Computed values

We ran r2SCAN on La2Ni4ZnTl3 [P-4m2] and found that its calculated density is 9.734 g cm⁻³, its mean nearest-neighbor separation is 2.686 Å, its a-axis length is 4.594 Å and its average first-shell bond length around the Tl site is 2.575 Å. When Bi$_\text{Sb}$ in Mg$_2$InSbN$_4$ [Pmn2$_1$] (1 in every 4 substituted) is calculated with vdW-DF2 (remark: doubtful: it includes the strain energy of another functional's geometry), the substitution energy is 1.44 eV. When Ag$_3$GeF$_7$ [R3m] (-1.5% uniaxial strain parallel to [11$\bar{2}$0]) is calculated with PBEsol, the average volume per atom is 12.9 Å3/atom. We ran r2SCAN on Y$_2$CuAgGa$_2$ [P3m1] and found that its average volume per atom is 20.1 Å3/atom.